MnFe4PdNi4 [P4mm], platinum atom occupying an iron lattice site (site 2 of 4), 25% Pt by PBEsol+DMFT => maximum long-time d-shell magnetic moment in the paramagnetic phase 3.466 Bohr magnetons, maximum short-time (τ = 0) d-shell moment 3.635 Bohr magnetons
Ca2Ir3PtSi4 [C222], iron atom occupying an iridium lattice site (4-fold site), 1 in 9 by PBEsol+DMFT => maximum long-time d-shell magnetic moment in the paramagnetic phase 0.427 Bohr magnetons, maximum short-time (τ = 0) d-shell moment 1.753 Bohr magnetons
TiAg [I41/amd] by PBEsol+DMFT => maximum long-time d-shell magnetic moment in the paramagnetic phase 0.747 Bohr magnetons, maximum short-time (τ = 0) d-shell moment 1.815 Bohr magnetons, quasiparticle mass enhancement 1.665
MoVSe4 [P-6m2], on the lattice of MoVS4 by PBEsol+DMFT => maximum long-time d-shell magnetic moment in the paramagnetic phase 0.461 Bohr magnetons, maximum short-time (τ = 0) d-shell moment 1.841 Bohr magnetons, quasiparticle mass enhancement 1.442